Computed values

CaY2Ru (P4/mmm, tetragonal); r2SCAN; mean Bader basin volume (Ca): 21.9 Å³; mean Bader basin volume (Y): 28.1 Å³; mean Bader basin volume (Ru): 34.0 Å³
Sm2Ti2O5S2 (I4/mmm, tetragonal); r2SCAN; mean Bader basin volume (Sm): 15.1 Å³; mean Bader basin volume (Ti): 7.4 Å³; mean Bader basin volume (O): 14.6 Å³; mean Bader basin volume (S): 23.7 Å³
TiRuAs (Ima2, orthorhombic); r2SCAN; mean Bader basin volume (Ti): 10.0 Å³; mean Bader basin volume (Ru): 16.9 Å³; mean Bader basin volume (As): 17.6 Å³
Y5Pd2Al (I4/mcm, tetragonal); r2SCAN; mean Bader basin volume (Y): 19.5 Å³; mean Bader basin volume (Pd): 31.7 Å³; mean Bader basin volume (Al): 42.3 Å³
SrAc2H4S2 (I4/mmm, tetragonal); r2SCAN; mean Bader basin volume (Sr): 19.2 Å³; mean Bader basin volume (Ac): 23.8 Å³; mean Bader basin volume (H): 12.3 Å³; mean Bader basin volume (S): 28.4 Å³
BiSbTe3 (P2/m, monoclinic); r²SCAN+rVV10; mean Bader basin volume (Bi): 27.0 Å³; mean Bader basin volume (Sb): 26.0 Å³; mean Bader basin volume (Te): 39.0 Å³
Li3YNp2Se6 (C2/m, monoclinic); r2SCAN; mean Bader basin volume (Li): 4.2 Å³; mean Bader basin volume (Y): 15.1 Å³; mean Bader basin volume (Np): 21.7 Å³; mean Bader basin volume (Se): 36.5 Å³
C7H11NO7 (P21, monoclinic); r²SCAN+rVV10; mean Bader basin volume (C): 7.1 Å³; mean Bader basin volume (H): 3.8 Å³; mean Bader basin volume (O): 16.0 Å³; mean Bader basin volume (N): 12.2 Å³
Fr3NpF7 (Cm, monoclinic); r²SCAN+U; mean Bader basin volume (Fr): 41.7 Å³; mean Bader basin volume (Np): 16.4 Å³; mean Bader basin volume (F): 17.3 Å³
Ta2V3Rh (P63/mmc, hexagonal); r2SCAN; mean Bader basin volume (Ta): 16.7 Å³; mean Bader basin volume (V): 12.1 Å³; mean Bader basin volume (Rh): 19.9 Å³
Ho4Zn5Ge6 (Cmc21, orthorhombic); r2SCAN; mean Bader basin volume (Ho): 16.7 Å³; mean Bader basin volume (Zn): 15.6 Å³; mean Bader basin volume (Ge): 24.6 Å³
Sr2PdAu3Al4 (P-4m2); r2SCAN; mean Bader basin volume (Sr): 18.5 Å³; mean Bader basin volume (Pd): 26.6 Å³; mean Bader basin volume (Au): 35.0 Å³; mean Bader basin volume (Al): 10.1 Å³